{"compound": "Zr4CN3", "space_group": "Pm-3m", "method": "GGA-PBEsol", "mean linear thermal expansion coefficient at 300 K [10⁻⁶/K]": 5.940, "mean Grüneisen parameter at 300 K": 1.738, "heat capacity at constant pressure at 300 K [J/(mol K)]": 157.36, "entropy at 298.15 K [J/(mol K)]": 142.48}
{"compound": "RbLiSiP2", "space_group": "P4222", "method": "r2SCAN+rVV10, harmonic, at constant volume", "harmonic heat capacity at 298 K by r2SCAN [J/(mol K)]": 107.0}